Simulation summary

- Ca4PuH10 in #166: r2SCAN plasma frequency 0.67 eV, rms Fermi velocity 2.43 ×10⁵ m/s, resistivity times mean free path 272 ×10⁻¹⁶ Ω m², lowest plasma frequency 0.36 eV, highest plasma frequency 0.78 eV, resistivity times mean free path along best axis 207 ×10⁻¹⁶ Ω m²
- LaNb2Ni9 in #166: r2SCAN plasma frequency 2.26 eV, rms Fermi velocity 1.98 ×10⁵ m/s, resistivity times mean free path 20.4 ×10⁻¹⁶ Ω m², lowest plasma frequency 2.19 eV, highest plasma frequency 2.38 eV, resistivity times mean free path along best axis 19.1 ×10⁻¹⁶ Ω m²
- Hf4Ni3Pd in #25: r2SCAN plasma frequency 3.51 eV, rms Fermi velocity 3.68 ×10⁵ m/s, resistivity times mean free path 15.7 ×10⁻¹⁶ Ω m², lowest plasma frequency 3.30 eV, highest plasma frequency 3.88 eV, resistivity times mean free path along best axis 12.9 ×10⁻¹⁶ Ω m²
- Sr5InAl8 in #166: r2SCAN plasma frequency 2.95 eV, rms Fermi velocity 4.14 ×10⁵ m/s, resistivity times mean free path 25.2 ×10⁻¹⁶ Ω m², lowest plasma frequency 1.88 eV, highest plasma frequency 3.36 eV, resistivity times mean free path along best axis 20.3 ×10⁻¹⁶ Ω m²
- LaRhGa6 in #123: r2SCAN plasma frequency 4.97 eV, rms Fermi velocity 7.57 ×10⁵ m/s, resistivity times mean free path 15.7 ×10⁻¹⁶ Ω m², lowest plasma frequency 4.11 eV, highest plasma frequency 5.35 eV, resistivity times mean free path along best axis 13.4 ×10⁻¹⁶ Ω m²
- Mg2RhIn3 in Pmma: r2SCAN plasma frequency 4.39 eV, rms Fermi velocity 6.88 ×10⁵ m/s, resistivity times mean free path 18.9 ×10⁻¹⁶ Ω m², lowest plasma frequency 3.61 eV, highest plasma frequency 5.36 eV, resistivity times mean free path along best axis 13.5 ×10⁻¹⁶ Ω m²
- CaNiAl in #57: r2SCAN plasma frequency 3.49 eV, rms Fermi velocity 4.67 ×10⁵ m/s, resistivity times mean free path 20.4 ×10⁻¹⁶ Ω m², lowest plasma frequency 2.19 eV, highest plasma frequency 4.64 eV, resistivity times mean free path along best axis 12.9 ×10⁻¹⁶ Ω m²
- EuAgSeF in #129: r2SCAN plasma frequency 0.72 eV, rms Fermi velocity 1.40 ×10⁵ m/s, resistivity times mean free path 296 ×10⁻¹⁶ Ω m², lowest plasma frequency 0.61 eV, highest plasma frequency 0.77 eV, resistivity times mean free path along best axis 252 ×10⁻¹⁶ Ω m²
- La2NiIr3Si4 in #115: r2SCAN plasma frequency 3.82 eV, rms Fermi velocity 4.17 ×10⁵ m/s, resistivity times mean free path 15.7 ×10⁻¹⁶ Ω m², lowest plasma frequency 1.99 eV, highest plasma frequency 4.46 eV, resistivity times mean free path along best axis 11.9 ×10⁻¹⁶ Ω m²
- ZrRhPtCu in #47: r2SCAN plasma frequency 3.00 eV, rms Fermi velocity 5.39 ×10⁵ m/s, resistivity times mean free path 34.3 ×10⁻¹⁶ Ω m², lowest plasma frequency 2.92 eV, highest plasma frequency 3.10 eV, resistivity times mean free path along best axis 31.3 ×10⁻¹⁶ Ω m²
- CaMg9Rh2 in I41/amd: r2SCAN plasma frequency 3.38 eV, rms Fermi velocity 4.85 ×10⁵ m/s, resistivity times mean free path 22.3 ×10⁻¹⁶ Ω m², lowest plasma frequency 3.19 eV, highest plasma frequency 3.72 eV, resistivity times mean free path along best axis 18.7 ×10⁻¹⁶ Ω m²
- LaCo3Sn2 in #194: r2SCAN plasma frequency 2.63 eV, rms Fermi velocity 2.57 ×10⁵ m/s, resistivity times mean free path 21.9 ×10⁻¹⁶ Ω m², lowest plasma frequency 1.83 eV, highest plasma frequency 2.95 eV, resistivity times mean free path along best axis 18.1 ×10⁻¹⁶ Ω m²
- Ag9In4 in #215: r2SCAN plasma frequency 4.54 eV, rms Fermi velocity 9.24 ×10⁵ m/s, resistivity times mean free path 23.5 ×10⁻¹⁶ Ω m²
- TiFe4Rh in #216: r2SCAN plasma frequency 3.20 eV, rms Fermi velocity 2.46 ×10⁵ m/s, resistivity times mean free path 14.3 ×10⁻¹⁶ Ω m², spin polarisation of current 31 %
- Ti12Sn3Sb in Pmmm: r2SCAN plasma frequency 2.52 eV, rms Fermi velocity 2.37 ×10⁵ m/s, resistivity times mean free path 20.7 ×10⁻¹⁶ Ω m², lowest plasma frequency 2.45 eV, highest plasma frequency 2.58 eV, resistivity times mean free path along best axis 19.3 ×10⁻¹⁶ Ω m²
- V4GaC2 in #63: r2SCAN plasma frequency 2.70 eV, rms Fermi velocity 2.45 ×10⁵ m/s, resistivity times mean free path 17.7 ×10⁻¹⁶ Ω m², lowest plasma frequency 1.84 eV, highest plasma frequency 3.33 eV, resistivity times mean free path along best axis 11.5 ×10⁻¹⁶ Ω m²
- Sr2Rh4InBi3 in P-4m2: r2SCAN plasma frequency 3.62 eV, rms Fermi velocity 4.28 ×10⁵ m/s, resistivity times mean free path 16.9 ×10⁻¹⁶ Ω m², lowest plasma frequency 2.99 eV, highest plasma frequency 3.90 eV, resistivity times mean free path along best axis 14.1 ×10⁻¹⁶ Ω m²
- NbVMoRu in #99: r2SCAN plasma frequency 4.24 eV, rms Fermi velocity 5.09 ×10⁵ m/s, resistivity times mean free path 15.3 ×10⁻¹⁶ Ω m², lowest plasma frequency 3.93 eV, highest plasma frequency 4.38 eV, resistivity times mean free path along best axis 15.0 ×10⁻¹⁶ Ω m²
- MgZn4Al in #216: r2SCAN plasma frequency 7.99 eV, rms Fermi velocity 10.5 ×10⁵ m/s, resistivity times mean free path 8.60 ×10⁻¹⁶ Ω m²
- Sc2AsS in #194: r2SCAN plasma frequency 3.78 eV, rms Fermi velocity 4.73 ×10⁵ m/s, resistivity times mean free path 17.1 ×10⁻¹⁶ Ω m², lowest plasma frequency 2.76 eV, highest plasma frequency 4.19 eV, resistivity times mean free path along best axis 14.4 ×10⁻¹⁶ Ω m²
- CuHfSnS4 in Imma: r2SCAN plasma frequency 2.44 eV, rms Fermi velocity 4.25 ×10⁵ m/s, resistivity times mean free path 38.5 ×10⁻¹⁶ Ω m², lowest plasma frequency 1.84 eV, highest plasma frequency 3.10 eV, resistivity times mean free path along best axis 27.5 ×10⁻¹⁶ Ω m²
- ScIr4Zn8 in #139: r2SCAN plasma frequency 5.14 eV, rms Fermi velocity 6.59 ×10⁵ m/s, resistivity times mean free path 13.1 ×10⁻¹⁶ Ω m², lowest plasma frequency 4.49 eV, highest plasma frequency 5.43 eV, resistivity times mean free path along best axis 12.2 ×10⁻¹⁶ Ω m²
- Hf2MoIr in Fm-3m: r2SCAN plasma frequency 5.37 eV, rms Fermi velocity 4.76 ×10⁵ m/s, resistivity times mean free path 9.97 ×10⁻¹⁶ Ω m², spin polarisation of current -2 %
- Nb9Mo7 in #221: r2SCAN plasma frequency 7.70 eV, rms Fermi velocity 8.17 ×10⁵ m/s, resistivity times mean free path 7.09 ×10⁻¹⁶ Ω m²
- YCo4Sn4Ge2 in #121: r2SCAN plasma frequency 3.16 eV, rms Fermi velocity 4.04 ×10⁵ m/s, resistivity times mean free path 21.0 ×10⁻¹⁶ Ω m², lowest plasma frequency 2.70 eV, highest plasma frequency 3.37 eV, resistivity times mean free path along best axis 18.9 ×10⁻¹⁶ Ω m²
- Ga5P3Te3 in #25: r²SCAN+rVV10 plasma frequency 0.38 eV, rms Fermi velocity 2.41 ×10⁵ m/s, resistivity times mean free path 866 ×10⁻¹⁶ Ω m², lowest plasma frequency 0.28 eV, highest plasma frequency 0.47 eV, resistivity times mean free path along best axis 578 ×10⁻¹⁶ Ω m²
- La3RhIrPtSn3 in #174: r2SCAN plasma frequency 2.91 eV, rms Fermi velocity 3.92 ×10⁵ m/s, resistivity times mean free path 24.5 ×10⁻¹⁶ Ω m², lowest plasma frequency 2.68 eV, highest plasma frequency 3.32 eV, resistivity times mean free path along best axis 17.2 ×10⁻¹⁶ Ω m²
- Ba2Mg5Zn12 in #166: r2SCAN plasma frequency 3.24 eV, rms Fermi velocity 4.96 ×10⁵ m/s, resistivity times mean free path 24.8 ×10⁻¹⁶ Ω m², lowest plasma frequency 3.11 eV, highest plasma frequency 3.31 eV, resistivity times mean free path along best axis 24.0 ×10⁻¹⁶ Ω m²
- YPu4O10 in #87: r²SCAN+U plasma frequency 1.22 eV, rms Fermi velocity 1.59 ×10⁵ m/s, resistivity times mean free path 60.0 ×10⁻¹⁶ Ω m², lowest plasma frequency 0.90 eV, highest plasma frequency 1.69 eV, resistivity times mean free path along best axis 33.5 ×10⁻¹⁶ Ω m²
- Y3Mg2Ag in #123: r2SCAN plasma frequency 3.45 eV, rms Fermi velocity 3.92 ×10⁵ m/s, resistivity times mean free path 16.9 ×10⁻¹⁶ Ω m², lowest plasma frequency 3.31 eV, highest plasma frequency 3.52 eV, resistivity times mean free path along best axis 16.3 ×10⁻¹⁶ Ω m²
- Ti9In3O2 in #5: r2SCAN plasma frequency 1.34 eV, rms Fermi velocity 1.51 ×10⁵ m/s, resistivity times mean free path 44.0 ×10⁻¹⁶ Ω m², lowest plasma frequency 0.95 eV, highest plasma frequency 1.79 eV, resistivity times mean free path along best axis 25.5 ×10⁻¹⁶ Ω m²
- MgHfB4 in #71: r2SCAN plasma frequency 4.65 eV, rms Fermi velocity 6.45 ×10⁵ m/s, resistivity times mean free path 15.5 ×10⁻¹⁶ Ω m², lowest plasma frequency 4.39 eV, highest plasma frequency 4.79 eV, resistivity times mean free path along best axis 14.8 ×10⁻¹⁶ Ω m²